With derived from HSE06, and from the study of doping limits (r2SCAN+rVV10, against HSE06's band edges), we obtain for tetragonal calcium neodymium telluride (CaNd2Te4) (I-42d) a doping-limit window width of 0.84 eV.